Calculated properties

FeAl2S4 in Fd-3m was studied in DFT (r2SCAN), where its largest local spin moment inside an integration sphere equals 3.27 μB. Within r2SCAN+rVV10, La2MnSe5Sn in Cmc21 is found to have a largest local spin moment inside an integration sphere of 4.09 μB and an energy of the most stable non-altermagnetic spin configuration with respect to the most stable altermagnetic one of -50 meV per magnetic atom. AmBaFe2O5 in P4/mmm was studied in r2SCAN+U, where its largest local spin moment inside an integration sphere equals 5.52 μB. Within r2SCAN+U, CrF6HgK in P-31c is found to have a largest local spin moment inside an integration sphere of 2.41 μB. Co2CuHf2 in Immm was studied in DFT (r2SCAN), where its largest local spin moment inside an integration sphere equals 0.81 μB. Within r2SCAN+U, Mn2O4Zn in I41/amd is found to have a largest local spin moment inside an integration sphere of 3.33 μB, an avg. spin splitting (VBM − 1 eV to VBM) of 0.073 eV and an average spin splitting in the lowest 1 eV of unoccupied states of 0.019 eV. F6Li2NiTl2 in R-3m was studied in r2SCAN+U, where its largest local spin moment inside an integration sphere equals 1.76 μB. Cu2ZnIrO6 in P1 was studied in r2SCAN+U, where its largest local spin moment inside an integration sphere equals 0.92 μB. Pt12VZr3 in P4/mmm was studied in DFT (r2SCAN), where its largest local spin moment inside an integration sphere equals 1.79 μB. Within r2SCAN+rVV10, Ba2MgNpS5 in Cmc21 is found to have a largest local spin moment inside an integration sphere of 2.91 μB. Within DFT (r2SCAN), ZrCoSn in P-62m is found to have a largest local spin moment inside an integration sphere of 1.33 μB, an avg. spin splitting (VBM − 1 eV to VBM) of 0.010 eV, an average spin splitting in the lowest 1 eV of unoccupied states of 0.015 eV, a largest transport spin polarization of 0.0 % and an energy of the most stable non-altermagnetic spin configuration with respect to the most stable altermagnetic one of 30 meV per magnetic atom. CoNb in Pnma was studied in DFT (r2SCAN), where its largest local spin moment inside an integration sphere equals 1.12 μB and its energy of the most stable non-altermagnetic spin configuration with respect to the most stable altermagnetic one equals -36 meV per magnetic atom. Mg2MoNa3O6 in C2/m was studied in r2SCAN+U, where its largest local spin moment inside an integration sphere equals 0.54 μB. Ba3CaO9Os2 in P-3m1 was studied in DFT (r2SCAN), where its largest local spin moment inside an integration sphere equals 1.14 μB. Within r2SCAN+rVV10, KUI6 in C2/m is found to have a largest local spin moment inside an integration sphere of 1.43 μB. Ni3Se4 in P-1 was studied in DFT (r2SCAN), where its largest local spin moment inside an integration sphere equals 0.89 μB.